First-principles data

At the r²SCAN level, ordered PtCuTe1.5S0.5 (space group I4/mmm, #139) shows a unit cell volume (16 atoms) of 313.8 Å³. At the r²SCAN level, beta-Sn (space group I41/amd, #141) shows a unit cell volume (4 atoms) of 110.3 Å³. At the HSE06 level, ScB3N4 (space group Pm) shows a unit cell volume (Z = 1) of 64.73 Å³ and a volume per atom of 8.092 Å³. At the PBEsol level, TiHfCu2Ge4 (space group P4mm, #99) shows a unit cell volume of 121.5 Å³ and a number of formula units Z of 1. At the r²SCAN level, Tl2CuZnF6 (space group I4/mmm, #139) shows a unit cell volume (20 atoms) of 286.6 Å³. According to r2SCAN+rVV10, Ga3Se4 (space group P2, #3) has a unit cell volume (Z = 2) of 355.2 Å³. At the r2SCAN+D4 level, PCl7 (space group P-421m, #113) shows a unit cell volume (Z = 2) of 476.3 Å³. At the r²SCAN level, ZnAl2GeO6 (space group R3) shows a unit cell volume (hexagonal axes, 30 atoms) of 273.0 Å³ and a volume per atom of 9.101 Å³. According to HSE06, K2NiCoH6 (space group P-3m1, #164) has a unit cell volume of 126.3 Å³, a number of atoms in the cell of 10 and a volume per atom of 12.63 Å³. According to PBEsol, RbInW2O8 (space group P-3m1) has a unit cell volume (12 atoms) of 227.3 Å³ and a volume per atom of 18.94 Å³. At the r²SCAN level, ordered Cd0.25Mg0.75Te (space group Pmm2, #25) shows a unit cell volume (8 atoms) of 273.1 Å³. According to r2SCAN+SOC, ordered In0.5Ga0.5Sb0.5As0.5 (space group Cc, #9) has a unit cell volume of 455.8 Å³ and a number of atoms in the cell of 16. At the r²SCAN level, CsMo2SbO8 (space group Pccm) shows a unit cell volume (24 atoms) of 392.6 Å³ and a volume per atom of 16.36 Å³. At the PBE level, Th3Si2 (space group P4/mbm, #127) shows a unit cell volume (10 atoms) of 255.8 Å³. At the r²SCAN level, Ca2Pd3O5 (space group P42/nmc, #137) shows a unit cell volume of 969.6 Å³, a number of formula units Z of 8 and a volume per atom of 12.12 Å³. At the r2SCAN+rVV10 level, Zn3P2F2 (space group P2, #3) shows a unit cell volume (Z = 1) of 112.1 Å³ and a volume per atom of 16.01 Å³. At the r2SCAN+U level, AgCoF3 (space group Imma, #74) shows a unit cell volume of 251.2 Å³ and a number of atoms in the cell of 20. At the PBE level, BiTaO4 (space group P-4m2, #115) shows a unit cell volume of 76.60 Å³ and a number of atoms in the cell of 6. According to r²SCAN, Re3Os (space group P63/mmc, #194) has a unit cell volume (Z = 2) of 116.0 Å³. At the PET-OMat-S (machine-learned potential) level, TiMoSi3C5 (space group P3m1) shows a unit cell volume (Z = 1) of 115.4 Å³ and a volume per atom of 11.54 Å³. According to PBEsol, SnSi5 (space group P3m1, #156) has a unit cell volume of 133.1 Å³, a number of formula units Z of 1 and a volume per atom of 22.18 Å³. At the r²SCAN level, TlPrS2 (space group R-3m) shows a unit cell volume (hexagonal axes) of 344.0 Å³ and a number of atoms in the cell of 12. According to r2SCAN+D3(BJ), AlBN2 (space group Pmm2, #25) has a unit cell volume of 186.1 Å³ and a number of formula units Z of 4. According to PBEsol, Mn6BGe2 (space group P-62m) has a unit cell volume of 100.0 Å³ and a number of formula units Z of 1.